Simulation summary

Within r2SCAN meta-GGA, orthorhombic Li2CdSiSe4 (space group #31) is found to have an average electron effective mass of 0.23 m₀. Within r²SCAN with HSE06 band edges, Mg on Al's site in GaAlF6 (space group R-3) (remark: further charges may be stable) is found to have a ZPL energy for electron capture by the 0 charge state of 5.85 eV, a reorganisation energy λ for electron capture by a centre of charge 0 of 2.21 eV, an avg. phonon energy (e⁻ capture at q = 0) of 45 meV, a S (Huang–Rhys, lower bound) for e⁻ capture at q = 0 of 48.6, a classical CC-diagram barrier to nonradiative electron trapping by a defect of charge 0 of 1.50 eV and a vertical emission energy for radiative electron capture by the 0 state of 3.64 eV. Within r2SCAN meta-GGA, orthorhombic intermetallic YMn10Fe2 (space group #20) is found to have an Y 4d partial density of states at the Fermi level per eV per Y atom of 0.54, a Mn 3d partial density of states at the Fermi level per eV per Mn atom of 0.40 and a Fe 3d partial density of states at the Fermi level per eV per Fe atom of 0.53. Within r2SCAN meta-GGA, triclinic intermetallic Ni3Pt7 (space group #2) is found to have a volume of 14.2 Å³ per atom. cubic palladium tin selenide (Pd4SnSe8) (space group #216) was studied in r2SCAN meta-GGA, where its optical reflectivity R at 450 nm equals 40 %, its optical reflectivity R at 550 nm equals 49 %, its optical reflectivity R at 633 nm equals 41 % and its optical reflectivity R at 650 nm equals 40 %. A neutral tellurium vacancy (site 4 of 6) in rhombohedral Cd4Zn3SeTe6 (space group #160) (42 atoms per supercell, pure elements as reference) was studied in DFT-LDA (remark: doubtful: it includes the strain energy of another functional's geometry), where its defect formation enthalpy ΔH_f equals 2.82 eV. monoclinic scandium uranium sulfide (Sc3US6) (space group #11) was studied in r2SCAN meta-GGA, where its volume equals 20.6 Å³ per atom. Electrons in tetragonal In2TeSe4 (space group #87) was studied in HSE06+SOC, where its Seebeck coefficient (1e+18 cm⁻³ doping, 600 K) equals -516 μV K⁻¹, its Seebeck coefficient (1e+19 cm⁻³ doping, 600 K) equals -320 μV K⁻¹, its Seebeck coefficient (1e+20 cm⁻³ doping, 600 K) equals -145 μV K⁻¹ and its Seebeck coefficient (1e+21 cm⁻³ doping, 600 K) equals -64 μV K⁻¹. cubic niobium iron antimonide (NbFeSb) (space group #216) was studied in vdW-DF2, where its E_f equals -0.16 eV per atom. tetragonal intermetallic ScMg2Pt3 (space group #123) was studied in r2SCAN meta-GGA, where its plasma energy equals 6.19 eV, its root-mean-square Fermi velocity equals 9.23 ×10⁵ m/s, its λ × ρ_0 equals 12.3 ×10⁻¹⁶ Ω m², its smallest principal plasma frequency equals 4.27 eV, its maximum plasma frequency equals 6.96 eV and its best-axis ρλ equals 10.2 ×10⁻¹⁶ Ω m². Within r2SCAN meta-GGA, tetragonal intermetallic Zn2InAl2 (space group #139) is found to have a lightness (L*) of 91, a CIELAB a* of -2, a CIE 1976 b* coordinate of -3 and a CIE 1976 a,b chroma of 4. monoclinic C6H14N4O8S2 (space group #9) was studied in r²SCAN+rVV10, where its energy above the convex hull equals 116 meV per atom, its cohesive energy equals 4.39 eV per atom and its crystallographic density D_x equals 1.93 g/cc.